Computed values

compound & symmetry & functional & result \\
\hline
Mg$_{2}$Co$_{3}$Sn & R$\bar{3}$m, rhombohedral & r²SCAN & occupation n_3d per Co atom 7.9; DOS-weighted average of E − E$_{F}$ over occupied Co 3d states -2.53 eV; occupation n_5s per Sn atom 1.5; DOS-weighted average of E − E$_{F}$ over occupied Sn 5s states -8.81 eV; occupation n_5p per Sn atom 3.6; DOS-weighted average of E − E$_{F}$ over occupied Sn 5p states -4.12 eV \\
C8H20N2O4 & P-1 & r²SCAN+rVV10 & occupation n_2p per N atom 3.9; occupied N 2p band centre relative to the VBM -5.99 eV \\
Nb2MoS6 & C2/m & r²SCAN+rVV10 & occupation n_4d per Mo atom 5.2; DOS-weighted average of E − E$_{F}$ over occupied Mo 4d states -3.05 eV; occupation n_4d per Nb atom 3.9; occupation n_3p per S atom 4.4; DOS-weighted average of E − E$_{F}$ over occupied S 3p states -3.35 eV \\
Pd$_{7}$SbAs$_{2}$ & I4/mmm, tetragonal & r²SCAN & occupation n_4d per Pd atom 9.3; DOS-weighted average of E − E$_{F}$ over occupied Pd 4d states -3.27 eV; occupation n_5s per Sb atom 1.6; DOS-weighted average of E − E$_{F}$ over occupied Sb 5s states -10.03 eV; occupation n_5p per Sb atom 3.2; DOS-weighted average of E − E$_{F}$ over occupied Sb 5p states -4.51 eV \\
Hg2W2O7 & P2/c & r²SCAN & occupation n_5d per Hg atom 9.9; occupied Hg 5d band centre relative to the VBM -5.17 eV; occupation n_5d per W atom 3.1; occupied W 5d band centre relative to the VBM -4.50 eV; occupation n_2p per O atom 4.8; occupied O 2p band centre relative to the VBM -2.90 eV \\
Ta$_{3}$Si$_{2}$ & P4/mbm, tetragonal & r²SCAN & occupation n_5d per Ta atom 4.2; DOS-weighted average of E − E$_{F}$ over occupied Ta 5d states -3.14 eV; occupation n_3p per Si atom 2.9; DOS-weighted average of E − E$_{F}$ over occupied Si 3p states -4.75 eV \\
CaMg$_{3}$Sn$_{2}$ & C2/m, monoclinic & r²SCAN & occupation n_5s per Sn atom 1.7; DOS-weighted average of E − E$_{F}$ over occupied Sn 5s states -7.58 eV; occupation n_5p per Sn atom 4.2; DOS-weighted average of E − E$_{F}$ over occupied Sn 5p states -2.41 eV \\
TiNb$_{3}$(PO$_{4}$)$_{6}$ & P1, triclinic & r²SCAN+U & occupation n_3d per Ti atom 2.0; occupied Ti 3d band centre relative to the VBM -3.73 eV; occupation n_4d per Nb atom 2.5; occupied Nb 4d band centre relative to the VBM -7.51 eV; occupation n_3p per P atom 1.0; occupied P 3p band centre relative to the VBM -8.14 eV \\
Sr3Pd2Zn9 & Immm & r²SCAN & occupation n_4d per Pd atom 9.6; DOS-weighted average of E − E$_{F}$ over occupied Pd 4d states -3.01 eV; occupation n_3d per Zn atom 10; DOS-weighted average of E − E$_{F}$ over occupied Zn 3d states -7.40 eV \\
CaZn$_{4}$ & Cmcm, orthorhombic & r²SCAN & occupation n_3d per Zn atom 10; DOS-weighted average of E − E$_{F}$ over occupied Zn 3d states -7.46 eV \\
La$_{2}$NiAl & R3m, rhombohedral & r²SCAN & occupation n_3p per Al atom 2.1; DOS-weighted average of E − E$_{F}$ over occupied Al 3p states -1.92 eV \\
C$_{18}$H$_{20}$Li$_{2}$O$_{12}$ & P$\bar{1}$, triclinic & r²SCAN+rVV10 & occupation n_1s per H atom 0.6; occupied H 1s band centre relative to the VBM -5.96 eV; occupation n_2p per C atom 2.5; occupied C 2p band centre relative to the VBM -5.31 eV; occupation n_2p per O atom 4.7; occupied O 2p band centre relative to the VBM -4.26 eV \\
Zn$_{3}$ScGaO$_{6}$ & R3m, rhombohedral & r²SCAN & occupation n_3d per Zn atom 9.9; occupied Zn 3d band centre relative to the VBM -4.38 eV; occupation n_3d per Sc atom 1.2; occupied Sc 3d band centre relative to the VBM -2.93 eV; occupation n_4s per Ga atom 0.5; occupied Ga 4s band centre relative to the VBM -6.70 eV \\
C$_{15}$H$_{17}$FeI$_{2}$N$_{2}$O$_{3}$ & P$\bar{1}$, triclinic & r²SCAN+rVV10 & occupation n_2p per C atom 2.7; occupied C 2p band centre relative to the VBM -5.58 eV; occupation n_2p per O atom 4.8; occupied O 2p band centre relative to the VBM -3.70 eV; occupation n_5p per I atom 4.9; occupied I 5p band centre relative to the VBM -2.34 eV \\
TlCeMo$_{2}$O$_{8}$ & P$\bar{3}$m1, trigonal & r²SCAN+U & occupation n_6s per Tl atom 1.9; occupied Tl 6s band centre relative to the VBM -4.82 eV; occupation n_6p per Tl atom 0.4; occupied Tl 6p band centre relative to the VBM -5.18 eV; occupation n_5d per Ce atom 1.0; occupied Ce 5d band centre relative to the VBM -5.54 eV \\
La$_{2}$MnPt$_{4}$Ga$_{3}$ & P$\bar{4}$m2, tetragonal & r²SCAN & occupation n_5d per Pt atom 8.9; DOS-weighted average of E − E$_{F}$ over occupied Pt 5d states -3.74 eV; occupation n_4s per Ga atom 1.2; DOS-weighted average of E − E$_{F}$ over occupied Ga 4s states -6.93 eV; occupation n_4p per Ga atom 2.2; DOS-weighted average of E − E$_{F}$ over occupied Ga 4p states -3.30 eV \\
BaY2Se4 & Cmcm & r²SCAN+rVV10 & occupation n_5p per Ba atom 6.0; occupied Ba 5p band centre relative to the VBM -12.27 eV; occupation n_4d per Y atom 1.8; occupation n_4p per Se atom 4.9; occupied Se 4p band centre relative to the VBM -1.81 eV \\
Zr$_{2}$Pt$_{3}$Au$_{3}$ & R32, rhombohedral & r²SCAN & occupation n_4d per Zr atom 3.0; DOS-weighted average of E − E$_{F}$ over occupied Zr 4d states -3.08 eV; occupation n_5d per Pt atom 9.0; DOS-weighted average of E − E$_{F}$ over occupied Pt 5d states -3.51 eV; occupation n_5d per Au atom 9.6; DOS-weighted average of E − E$_{F}$ over occupied Au 5d states -4.98 eV \\
Na2UHf2Te6 & C2/m & r²SCAN+rVV10 & occupation n_5p per Te atom 4.6; DOS-weighted average of E − E$_{F}$ over occupied Te 5p states -3.43 eV \\
Ag$_{4}$AuAl & Cmmm, orthorhombic & r²SCAN & occupation n_4d per Ag atom 9.8; DOS-weighted average of E − E$_{F}$ over occupied Ag 4d states -4.97 eV; occupation n_5d per Au atom 9.7; DOS-weighted average of E − E$_{F}$ over occupied Au 5d states -5.03 eV; occupation n_3p per Al atom 2.5; DOS-weighted average of E − E$_{F}$ over occupied Al 3p states -3.91 eV \\
CaNiAs$_{2}$ & P4/nmm, tetragonal & r²SCAN & occupation n_3d per Ni atom 8.9; DOS-weighted average of E − E$_{F}$ over occupied Ni 3d states -2.28 eV; occupation n_4s per As atom 1.8; DOS-weighted average of E − E$_{F}$ over occupied As 4s states -11.09 eV; occupation n_4p per As atom 3.9; DOS-weighted average of E − E$_{F}$ over occupied As 4p states -3.25 eV \\
C16H11N5O7 & P-1 & r²SCAN+rVV10 & occupation n_2p per N atom 2.5; occupied N 2p band centre relative to the VBM -6.55 eV \\
ThRuSi$_{3}$ & I4mm, tetragonal & r²SCAN & occupation n_3p per Si atom 2.6; DOS-weighted average of E − E$_{F}$ over occupied Si 3p states -3.88 eV \\
BaMgAu$_{2}$Al$_{2}$ & P$\bar{3}$m1, trigonal & r²SCAN & occupation n_5p per Ba atom 6.0; DOS-weighted average of E − E$_{F}$ over occupied Ba 5p states -13.89 eV; occupation n_5d per Au atom 9.7; DOS-weighted average of E − E$_{F}$ over occupied Au 5d states -5.31 eV; occupation n_3p per Al atom 2.8; DOS-weighted average of E − E$_{F}$ over occupied Al 3p states -2.81 eV \\